Computed values

According to r²SCAN, Sr₂BeGe₂O₇ in P4̄2₁m has a magnitude of the Be quadrupole coupling constant of 0.196 MHz, a highest zero-field quadrupole resonance frequency of the Be nuclei of 0.098 MHz, a Ge-site Vzz of 9.16 ×10²¹ V/m², an EFG asymmetry parameter η at the Ge site of 0.49, a magnitude of the Ge quadrupole coupling constant of 43.4 MHz and a highest zero-field quadrupole resonance frequency of the Ge nuclei of 7.09 MHz. At the r²SCAN+rVV10 level, ordered Rb₀.₅Na₀.₅PbI₃ in R3 shows a magnitude of the Na quadrupole coupling constant of 0.198 MHz and a highest zero-field quadrupole resonance frequency of the Na nuclei of 0.099 MHz. At the r²SCAN+rVV10 level, BaLaPd₂Sb₂ in P3̄m1 shows a magnitude of the La quadrupole coupling constant of 4.51 MHz, a highest zero-field quadrupole resonance frequency of the La nuclei of 0.966 MHz, a Pd-site Vzz of 8.50 ×10²¹ V/m², an EFG asymmetry parameter η at the Pd site of 0.00, a magnitude of the Pd quadrupole coupling constant of 136 MHz and a highest zero-field quadrupole resonance frequency of the Pd nuclei of 40.7 MHz. According to r²SCAN+U+rVV10, KCaVCl6 in P-31c has a magnitude of the Ca quadrupole coupling constant of 1.27 MHz, a highest zero-field quadrupole resonance frequency of the Ca nuclei of 0.272 MHz, a V-site Vzz of 7.40 ×10²¹ V/m², an EFG asymmetry parameter η at the V site of 0.00, a magnitude of the V quadrupole coupling constant of 9.31 MHz and a highest zero-field quadrupole resonance frequency of the V nuclei of 1.99 MHz. At the r²SCAN+rVV10 level, Rb₂CaCe₂S₆ in C2/m shows a magnitude of the Ca quadrupole coupling constant of 1.39 MHz, a highest zero-field quadrupole resonance frequency of the Ca nuclei of 0.293 MHz, a Ce-site Vzz of 7.60 ×10²¹ V/m² and an EFG asymmetry parameter η at the Ce site of 0.06. According to r²SCAN, UCuAsN in P4/nmm has a magnitude of the As quadrupole coupling constant of 17.3 MHz, a highest zero-field quadrupole resonance frequency of the As nuclei of 8.67 MHz, a N-site Vzz of 0.07 ×10²¹ V/m², an EFG asymmetry parameter η at the N site of 0.00, a magnitude of the N quadrupole coupling constant of 0.035 MHz and a highest zero-field quadrupole resonance frequency of the N nuclei of 0.026 MHz. At the r²SCAN level, trigonal KLiSO₄ shows a magnitude of the Li quadrupole coupling constant of 0.051 MHz, a highest zero-field quadrupole resonance frequency of the Li nuclei of 0.026 MHz, a S-site Vzz of 0.34 ×10²¹ V/m², an EFG asymmetry parameter η at the S site of 0.00, a magnitude of the S quadrupole coupling constant of 0.564 MHz and a highest zero-field quadrupole resonance frequency of the S nuclei of 0.282 MHz. At the r²SCAN level, CaBi₂F₈ in C2/m shows a magnitude of the Bi quadrupole coupling constant of 158 MHz and a highest zero-field quadrupole resonance frequency of the Bi nuclei of 25.3 MHz. At the r²SCAN+rVV10 level, MnTi2S6 in P-3m1 shows a magnitude of the Ti quadrupole coupling constant of 11.0 MHz and a highest zero-field quadrupole resonance frequency of the Ti nuclei of 2.37 MHz. At the r²SCAN+rVV10 level, C6H4KN3O3S in P212121 shows a magnitude of the S quadrupole coupling constant of 0.584 MHz and a highest zero-field quadrupole resonance frequency of the S nuclei of 0.303 MHz. According to r²SCAN, BaSrCa2In2 in P-3m1 has a magnitude of the Sr quadrupole coupling constant of 12.0 MHz, a highest zero-field quadrupole resonance frequency of the Sr nuclei of 1.99 MHz, a Ca-site Vzz of 1.77 ×10²¹ V/m², an EFG asymmetry parameter η at the Ca site of 0.00, a magnitude of the Ca quadrupole coupling constant of 1.75 MHz and a highest zero-field quadrupole resonance frequency of the Ca nuclei of 0.375 MHz. According to r²SCAN+rVV10, C₁₃H₁₂ClNO₃S in P1̄ has a magnitude of the S quadrupole coupling constant of 7.59 MHz, a highest zero-field quadrupole resonance frequency of the S nuclei of 3.82 MHz, a Cl-site Vzz of 34.7 ×10²¹ V/m², an EFG asymmetry parameter η at the Cl site of 0.09, a magnitude of the Cl quadrupole coupling constant of 68.6 MHz and a highest zero-field quadrupole resonance frequency of the Cl nuclei of 34.4 MHz.